Within hybrid DFT (HSE06), Pt2CuAl2 (P3m1) is found to have a volume of the conventional unit cell (5 atoms) of 78.50 Å³. Within DFT-PBEsol, GaMn$_{2}$ (I4/mmm) is found to have a volume of the conventional unit cell (6 atoms) of 67.74 Å³. Within optB88-vdW, KTlS2 (I4/mcm) is found to have a volume of the conventional unit cell of 418.5 Å³ and a number of atoms in the cell of 16. MgHg2S3 (Cc) was studied in DFT (r2SCAN), where its volume of the conventional unit cell (Z = 4) equals 595.6 Å³. Within DFT (r2SCAN), CuPtZr$_{4}$ (Cmmm) is found to have a volume of the conventional unit cell (12 atoms) of 237.0 Å³ and a volume per atom of 19.75 Å³. orthorhombic lanthanum lutetium oxide was studied in PET-MAD-S 1.6+D3(BJ) (machine-learned potential), where its volume of the conventional unit cell (Z = 4) equals 285.9 Å³ and its volume per atom equals 14.29 Å³. Within SevenNet-0 (machine-learned potential), Mg5HgS4Se2 (P3m1) is found to have a volume of the conventional unit cell of 300.3 Å³ and a number of atoms in the cell of 12. Within DFT (LDA), rock-salt rubidium chloride (Fm$\bar{3}$m) is found to have a volume of the conventional unit cell of 259.0 Å³ and a number of atoms in the cell of 8. Within DFT (r2SCAN), Ba$_{4}$GeC$_{3}$ (C2/m) is found to have a volume of the conventional unit cell (16 atoms) of 488.6 Å³ and a volume per atom of 30.54 Å³. C$_{10}$H$_{6}$Ga$_{2}$F$_{4}$N$_{4}$ (C2/m) was studied in r2SCAN+D3(BJ) (remark: doubtful: it relaxed to a cell whose proportions differ from the given one's by over 8%), where its volume of the conventional unit cell (Z = 2) equals 610.0 Å³. AuKO$_{5}$ (Ibam) was studied in DFT-PBE, where its volume of the conventional unit cell (Z = 8) equals 988.9 Å³. Within DFT-PBEsol, InPtTi (P$\bar{6}$2m) is found to have a volume of the conventional unit cell (Z = 3) of 155.3 Å³. HfNbO4 (I-4m2) was studied in SevenNet-l3i5 (machine-learned potential), where its volume of the conventional unit cell equals 167.8 Å³ and its number of formula units Z equals 2. Within PET-MAD-S 1.6 (machine-learned potential), Zr2AgIn (P4/mmm) is found to have a volume of the conventional unit cell of 83.12 Å³, a number of formula units Z of 1 and a volume per atom of 20.78 Å³. GaIr$_{2}$Mg (Fm$\bar{3}$m) was studied in DFT-PBEsol, where its volume of the conventional unit cell equals 223.2 Å³, its number of formula units Z equals 4 and its volume per atom equals 13.95 Å³. MoNb$_{2}$Ge$_{2}$ (P4/mbm) was studied in DFT (r2SCAN), where its volume of the conventional unit cell equals 162.3 Å³ and its number of atoms in the cell equals 10.